Calculated properties

Calculations on PtPdMn4 (R-3m) with GGA-PBE (remark: not the ground state) yield a volume of the unit cell (hexagonal axes) of 305.9 Å³ and a number of atoms in the cell of 18.

With r²SCAN+rVV10, we obtain for Cd3 O1 Ti3 (Fd-3m, #227) a volume of the unit cell of 1790 Å³, a number of formula units Z of 16 and a volume per atom of 15.98 Å³.

Calculations on Ba1 Na4 P2 (R-3m, #166) with B3PW91 yield a volume of the unit cell (hexagonal axes) of 537.1 Å³ and a number of formula units Z of 3.

Calculations on TaCo (Pm-3m) with MACE-MPA-0 (machine-learned potential) (remark: not the ground state) yield a volume of the unit cell (Z = 1) of 28.66 Å³.

Calculations on Bi1 Br1 (C2/m, #12) with r²SCAN+rVV10 yield a volume of the unit cell (Z = 8) of 556.2 Å³ and a volume per atom of 34.76 Å³.

Calculations on Ca1 O6 Ta2 (P-31m, #162) with r²SCAN yield a volume of the unit cell of 119.6 Å³, a number of atoms in the cell of 9 and a volume per atom of 13.29 Å³.

With revPBE, we obtain for Cd1 Cs1 Dy1 Se3 (Cmcm, #63) a volume of the unit cell (24 atoms) of 829.9 Å³.

With r²SCAN+U, we obtain for Ag1 Fe1 Ge2 O6 (C2/c, #15) a volume of the unit cell of 483.6 Å³ and a number of formula units Z of 4.